DFT results

formula, symmetry, functional, formation energy per atom [eV per atom], lab value
ZnCa, "Pnma, orthorhombic", r2SCAN meta-GGA, -0.25, -
stannous oxide, "Pmn2_1, orthorhombic", r2SCAN+rVV10, -1.33, "SnO (tetragonal, P4/nmm): formation enthalpy = -286 kJ/mol, or -1.48 eV/atom"
KGe3AsP2, "Pmc2_1, orthorhombic", r2SCAN+rVV10, -0.24, -
YFeF6, Fm-3m, r2SCAN+U, -3.51, -
orthorhombic lithium superoxide, -, HSE06 hybrid DFT, -0.89, -
Ta2Rh3Pt4, C2/m, r2SCAN meta-GGA, -0.61, -
Ti5CN4, "R-3m, rhombohedral", DFT-LDA, -1.95, -
Mg16Sr3, "P6_3/mmc, hexagonal", r2SCAN meta-GGA, -0.07, -
Pd4Mo4VTi3, "I4mm, tetragonal", r2SCAN+SOC, -0.37, -
Cu11La3, "Immm, orthorhombic", r2SCAN meta-GGA, -0.13, -
ordered Ba0.5Sr0.5O4, "C2, monoclinic", OFR2, -1.15, -
Al2ZrSi2, "P-3m1, trigonal", GGA-PBEsol, -0.26, -